Calculated properties

formula, symmetry, theory, result
TiNbAuAl, Pmmm, DFT-r2SCAN, E_hull 48 meV/atom; cohesive energy Ec 4.95 eV per atom; DOS at EF 0.68 per eV per atom; bare electronic specific heat coefficient γ 6.44 mJ/(mol K²); density ρ 9.15 g/cc; formation energy with SOC -0.442 eV per atom
HfZrFe4, F-43m, DFT-r2SCAN, E_hull 3 meV/atom; cohesive energy Ec 5.34 eV per atom; DOS at EF 0.55 per eV per atom; bare electronic specific heat coefficient γ 7.74 mJ/(mol K²); density ρ 9.29 g/cc; formation energy with SOC -0.228 eV per atom
V5WRu2, I4/mmm, DFT-r2SCAN, E_hull 17 meV/atom; cohesive energy Ec 5.79 eV per atom; DOS at EF 0.62 per eV per atom; bare electronic specific heat coefficient γ 11.76 mJ/(mol K²); density ρ 9.82 g/cc; formation energy with SOC -0.300 eV per atom
Sr2MgFeO6, Fm-3m, r²SCAN+U, E_hull 57 meV/atom; DOS at EF 0.26 per eV per atom; bare electronic specific heat coefficient γ 6.1 mJ/(mol K²); density ρ 5.04 g/cc